{"formula": "C₅H₉NO₆S", "sg": "P-1, #2", "xc": "r2SCAN+rVV10", "field gradient Vzz (N) [×10²¹ V/m²]": 2.70, "field gradient's asymmetry (N)": 0.26, "quadrupole coupling size (N) [MHz]": 1.33, "highest NQR line (N) [MHz]": 1.09, "field gradient Vzz (S) [×10²¹ V/m²]": -24.9, "field gradient's asymmetry (S)": 0.67}
{"formula": "NaMgAs", "sg": "P4/nmm, #129", "xc": "r2SCAN", "field gradient Vzz (Na) [×10²¹ V/m²]": -0.30, "field gradient's asymmetry (Na)": 0.00, "quadrupole coupling size (Na) [MHz]": 0.752, "highest NQR line (Na) [MHz]": 0.376, "field gradient Vzz (Mg) [×10²¹ V/m²]": 0.36, "field gradient's asymmetry (Mg)": 0.00}
{"formula": "Ba3YIr2O9", "sg": "P-3m1", "xc": "r2SCAN", "field gradient Vzz (Y) [×10²¹ V/m²]": -1.22, "field gradient's asymmetry (Y)": 0.00}
{"formula": "Co₂NiZn", "sg": "P4mm, #99", "xc": "r2SCAN", "field gradient Vzz (Ni) [×10²¹ V/m²]": -0.09, "field gradient's asymmetry (Ni)": 0.00, "quadrupole coupling size (Ni) [MHz]": 0.341, "highest NQR line (Ni) [MHz]": 0.171, "field gradient Vzz (Zn) [×10²¹ V/m²]": -1.83, "field gradient's asymmetry (Zn)": 0.00}